Computed values

Q: What does r²SCAN+rVV10 give for NpHgS2 (P-3m1, no. 164)?
A: The formation enthalpy is -1.2 eV/atom.

Q: What does r²SCAN give for LaAsO3 (P21/c)?
A: The formation enthalpy is -2.7 eV/atom.

Q: What does r²SCAN+U give for ZnCr2Se4O12 (Pc, no. 7)?
A: The formation enthalpy is -1.4 eV/atom.

Q: What does r²SCAN give for In5KS8 (C2/m, no. 12)?
A: The formation enthalpy is -0.9 eV/atom.

Q: What does rVV10 give for SnCdSe2 (P63mc)?
A: The formation enthalpy is -0.4 eV/atom.

Q: What does r²SCAN give for CuAuSn (R-3m)?
A: The formation enthalpy is 0.0 eV/atom.

Q: What does BEEF-vdW give for K2TeBr4 (I4/mmm)?
A: The formation enthalpy is -1.3 eV/atom.

Task: estimate the r²SCAN+rVV10 result for GaNiPtLa (R3m, no. 160).
Answer: formation enthalpy -0.8 eV/atom

Task: estimate the r²SCAN result for Ga3V2Ti4 (C2/m, no. 12).
Answer: formation enthalpy -0.3 eV/atom

Q: What does MS2 give for CsIF6 (R-3m, no. 166)?
A: The formation enthalpy is -1.9 eV/atom.

Task: estimate the mBEEF result for chalcopyrite ZnGeAs2.
Answer: formation enthalpy -0.2 eV/atom
As measured, it has a formation enthalpy of -73.2 kJ/mol.

Q: What does r²SCAN give for ZnIr2Sr2 (Immm, no. 71)?
A: The formation enthalpy is -0.4 eV/atom.

Q: What does r²SCANh give for PbCu5MgCa6P5 (Amm2, no. 38) (no spin)?
A: The formation enthalpy is -0.9 eV/atom.

Task: estimate the r²SCAN result for PdNi3Ti2ZrAs4 (Pm, no. 6).
Answer: formation enthalpy -0.8 eV/atom

Q: What does GGA-PBEsol give for Mg4GeTeSe4 (I4/m, no. 87)?
A: The formation enthalpy is -1.0 eV/atom.

Task: estimate the GGA-PBEsol result for NiCo5Mn6 (Immm, no. 71).
Answer: formation enthalpy 0.0 eV/atom